Simulation summary

| Crystal | Symmetry | System | Theory | Result |
|---|---|---|---|---|
| LaMoGe3 | P63/mmc | - | isotropic Eliashberg theory in r2SCAN | isotropic Eliashberg Tc 4.6 K |
| Bi2Si3O9 | P63/m | interstitial H | r2SCAN with HSE06 band edges | (+1/−1) charge transition level above the VBM 3.55 eV; (+1/−1) charge transition level below the CBM 1.54 eV |
| YPd5Al2 | I4/mmm | - | r2SCAN meta-GGA | avg. Bader vol. (Y) 13.6 Å³; avg. Bader vol. (Pd) 20.1 Å³; avg. Bader vol. (Al) 5.8 Å³ |
| Zn2Mn3O8 | C2/m | at 300 K | r2SCAN+U | median mean free path (MFP) of heat-conducting phonons 76 nm; median vg of heat-carrying phonons 4.1 km s⁻¹; median lifetime of heat-carrying phonons 16 ps |